Simulation summary

When Cl1 Rb2 (space group P-3m1, trigonal) is calculated with r2SCAN+rVV10, the unit cell volume (3 atoms) is 155.5 Å³. When Al1 Ba1 Bi1 S4 (space group C2/m, monoclinic) is calculated with DFT (PBEsol), the volume of the unit cell (Z = 4) is 776.5 Å³. When Ba2ScBiNb2O9 (space group Cmmm) is calculated with DFT (PBEsol), the unit cell volume (30 atoms) is 406.6 Å³. We ran DFT (r2SCAN) on dihafnium nitride (Hf2N) (space group P42/mnm, tetragonal) and found that its cell volume is 92.16 Å³ and its number of formula units Z is 2. We ran DFT (PBEsol) on Ga1 Hf5 Sn3 (space group P63/mcm, hexagonal) and found that its unit cell volume is 363.4 Å³ and its number of formula units Z is 2. When Au4 Co2 Mn5 Rh2 Si1 (space group Cmmm, orthorhombic) is calculated with DFT (r2SCAN), the unit-cell volume is 403.8 Å³, the number of atoms in the cell is 28 and the volume per atom is 14.42 Å³. When zirconium monoarsenide (ZrAs) (space group Fm-3m, cubic) is calculated with PW91, the unit cell volume is 165.2 Å³ and the number of atoms in the cell is 8. We ran hybrid DFT (HSE06) on Pd4AuCuSn4 (space group Pm) and found that its conventional cell volume (Z = 1) is 189.0 Å³. When CSi3 (space group P-4m2) is calculated with PET-OMat-S (machine-learned potential), the cell volume V (4 atoms) is 59.58 Å³. When H2 S1 Si1 (space group Cm, monoclinic) is calculated with optB88-vdW, the unit cell volume (Z = 2) is 142.7 Å³ and the volume per atom is 17.83 Å³. When Cs1 Ru1 S2 (space group C2/c, monoclinic) is calculated with DFT (r2SCAN), the cell volume is 470.1 Å³ and the number of atoms in the cell is 16. We ran GFN1-xTB (tight binding) on Ge1 Si5 (space group P3m1, trigonal) and found that its conventional cell volume (12 atoms) is 268.5 Å³. We ran r2SCAN+rVV10 on As2 Cd1 Na4 (space group R-3m, rhombohedral) and found that its cell volume V (hexagonal axes) is 584.0 Å³ and its number of atoms in the cell is 21. When C1 Cu1 La2 Rh1 (space group P4/mmm, tetragonal) is calculated with r2SCAN+D3(BJ)+SOC, the unit cell volume is 107.1 Å³ and the number of formula units Z is 1. When YNbC2 (space group R-3m) is calculated with DFT (PBEsol), the unit cell volume (hexagonal axes, Z = 3) is 154.7 Å³ and the volume per atom is 12.89 Å³. We ran PET-OMat-S (machine-learned potential) on Pb2 S1 Se2 Sn1 (space group Imm2, orthorhombic) and found that its unit cell volume is 340.3 Å³ and its number of atoms in the cell is 12. We ran rVV10 on Mn1 Pt1 Se4 (space group P-1, triclinic) and found that its cell volume V is 130.2 Å³, its number of atoms in the cell is 6 and its volume per atom is 21.70 Å³. When Be2 Ru1 (space group P-62m, hexagonal) is calculated with DFT (PBE), the conventional cell volume (Z = 3) is 86.58 Å³ and the volume per atom is 9.620 Å³. When Se1 Te1 (space group Fm-3m, cubic) is calculated with DFT (r2SCAN), the conventional cell volume is 217.1 Å³, the number of atoms in the cell is 8 and the volume per atom is 27.14 Å³. When Ag3 Bi1 Te4 (space group P2/m, monoclinic) is calculated with r2SCAN+rVV10, the conventional cell volume (8 atoms) is 230.8 Å³. When SbGaP2 (space group P3m1) is calculated with MACE-MPA-0 (machine-learned potential), the conventional cell volume (4 atoms) is 106.1 Å³. When Ge1 Hf1 In2 Te6 (space group R3, rhombohedral) is calculated with r2SCAN+rVV10, the volume of the conventional unit cell (hexagonal axes, Z = 3) is 968.1 Å³ and the volume per atom is 32.27 Å³. We ran OFR2 on As1 B2 In2 P3 (space group P3m1, trigonal) and found that its cell volume (Z = 1) is 140.5 Å³ and its volume per atom is 17.57 Å³. We ran B3PW91 on CsY2TlS4 (space group P-6m2) and found that its volume of the unit cell (Z = 1) is 222.0 Å³. When Cu1 Ga4 Rh3 (space group I4/mmm, tetragonal) is calculated with DFT (PBEsol), the conventional cell volume (Z = 2) is 215.5 Å³ and the volume per atom is 13.47 Å³. We ran DFT (r2SCAN) on Ac2 O6 Pd1 Si1 (space group P21/c, monoclinic) and found that its volume of the conventional unit cell is 594.4 Å³ and its number of formula units Z is 4. When Pb2NbSnO6 (space group P4mm) is calculated with MACE-MPA-0 (machine-learned potential) (remark: doubtful: it relaxed to a cell whose proportions differ from the given one's by over 8%), the conventional cell volume (Z = 1) is 155.6 Å³. When Sr2Cu5Au12 (space group R-3m) is calculated with DFT (r2SCAN), the cell volume V (hexagonal axes, Z = 3) is 1039 Å³. We ran DFT (PBEsol) on B1 yttrium arsenide and found that its unit-cell volume (Z = 4) is 190.0 Å³. When InGaS2 (space group I4/mcm) is calculated with HISS, the cell volume is 363.2 Å³ and the number of formula units Z is 4. We ran DFT (PBEsol) on ordered TiSi0.5Ge1.5 (space group P2/c, monoclinic) and found that its volume of the conventional unit cell is 180.8 Å³ and its number of atoms in the cell is 12. We ran GFN1-xTB (tight binding) on B7 N8 Sb1 (space group Cmm2, orthorhombic) and found that its volume of the unit cell is 279.5 Å³ and its number of atoms in the cell is 32.